DFT results

Compound; Symmetry; Case; Method; Result
SrPd2Sn2; I4/mmm; 119Sn Mössbauer spectrum; r2SCAN meta-GGA; "Sn isomer shift relative to CaSnO3 or SnO2 1.88 mm/s; quadrupole splitting ΔEQ of Sn -0.82 mm/s; zz component of the Sn electric-field-gradient tensor in its principal axis system 9.92 ×10²¹ V/m²; EFG asymmetry parameter η at the Sn site 0.00"
Mg2Au6Sn; #12; 119Sn Mössbauer spectroscopy; r2SCAN meta-GGA; "Sn isomer shift relative to CaSnO3 or SnO2 2.17 mm/s; quadrupole splitting ΔEQ of Sn -0.65 mm/s; zz component of the Sn electric-field-gradient tensor in its principal axis system 7.50 ×10²¹ V/m²; EFG asymmetry parameter η at the Sn site 0.53"
half-Heusler ZrPtSn; -; 119Sn Mössbauer spectroscopy; r2SCAN meta-GGA; "Sn isomer shift relative to CaSnO3 or SnO2 1.49 mm/s; quadrupole splitting ΔEQ of Sn 0.00 mm/s"
Cs2Hg2SnI4; I4/mmm; 119Sn Mössbauer spectrum; r²SCAN+rVV10; "Sn isomer shift relative to CaSnO3 or SnO2 3.57 mm/s; quadrupole splitting ΔEQ of Sn 0.74 mm/s; zz component of the Sn electric-field-gradient tensor in its principal axis system -8.93 ×10²¹ V/m²; EFG asymmetry parameter η at the Sn site 0.00"
Au4GaSn; #12; 119Sn Mössbauer spectroscopy; r2SCAN meta-GGA; "Sn isomer shift relative to CaSnO3 or SnO2 2.06 mm/s; quadrupole splitting ΔEQ of Sn -1.29 mm/s; zz component of the Sn electric-field-gradient tensor in its principal axis system 14.4 ×10²¹ V/m²; EFG asymmetry parameter η at the Sn site 0.69"
Y8SnBi5; #82; 119Sn Mössbauer spectroscopy; r²SCAN+rVV10; "Sn isomer shift relative to CaSnO3 or SnO2 1.78 mm/s; quadrupole splitting ΔEQ of Sn -0.42 mm/s; zz component of the Sn electric-field-gradient tensor in its principal axis system 5.01 ×10²¹ V/m²; EFG asymmetry parameter η at the Sn site 0.00"
La5Sn2Bi; #140; 119Sn Mössbauer spectroscopy; r2SCAN meta-GGA; "Sn isomer shift relative to CaSnO3 or SnO2 1.93 mm/s; quadrupole splitting ΔEQ of Sn -0.97 mm/s; zz component of the Sn electric-field-gradient tensor in its principal axis system 10.4 ×10²¹ V/m²; EFG asymmetry parameter η at the Sn site 0.92"
Rb2InSnBr5; #36; 119Sn Mössbauer spectroscopy; r²SCAN+rVV10; "Sn isomer shift relative to CaSnO3 or SnO2 4.21 mm/s; quadrupole splitting ΔEQ of Sn 0.28 mm/s; zz component of the Sn electric-field-gradient tensor in its principal axis system -3.03 ×10²¹ V/m²; EFG asymmetry parameter η at the Sn site 0.90"
SnSe (tin selenide); #107; 119Sn Mössbauer spectroscopy; r²SCAN+rVV10; "Sn isomer shift relative to CaSnO3 or SnO2 3.67 mm/s; quadrupole splitting ΔEQ of Sn 0.09 mm/s; zz component of the Sn electric-field-gradient tensor in its principal axis system -1.12 ×10²¹ V/m²; EFG asymmetry parameter η at the Sn site 0.00"
Cu2InSnSe4; #121; 119Sn Mössbauer spectroscopy; r²SCAN+rVV10; "Sn isomer shift relative to CaSnO3 or SnO2 3.04 mm/s; quadrupole splitting ΔEQ of Sn -0.07 mm/s; zz component of the Sn electric-field-gradient tensor in its principal axis system 0.82 ×10²¹ V/m²; EFG asymmetry parameter η at the Sn site 0.00"